Calculated properties

Task: estimate the r2SCAN result for orthorhombic BaPd5Ge3 [Cmcm, no. 63].
Answer: number of electrons in occupied 5p states per Ba atom 6.0, EF-referenced center of mass of the occupied Ba 5p partial DOS -13.56 eV, number of electrons in occupied 4d states per Pd atom 9.3, EF-referenced center of mass of the occupied Pd 4d partial DOS -3.29 eV, number of electrons in occupied 4s states per Ge atom 1.5 and EF-referenced center of mass of the occupied Ge 4s partial DOS -8.87 eV

Q: What does r2SCAN give for monoclinic LaCoIn [C2/m, no. 12]?
A: The volume is 23 Å³/atom.

Task: estimate the r2SCAN result for tetragonal Sc2ZrPt2 [P4/mbm, no. 127].
Answer: number of electrons in occupied 3d states per Sc atom 1.7, EF-referenced center of mass of the occupied Sc 3d partial DOS -2.49 eV, number of electrons in occupied 4d states per Zr atom 3.1, EF-referenced center of mass of the occupied Zr 4d partial DOS -2.06 eV, number of electrons in occupied 5d states per Pt atom 9.0 and EF-referenced center of mass of the occupied Pt 5d partial DOS -3.96 eV

Task: estimate the r2SCAN+rVV10 and r2SCAN result for orthorhombic La3AsS6 [Cmc21, no. 36].
Answer: mean energy of the longitudinal polar phonons 35 meV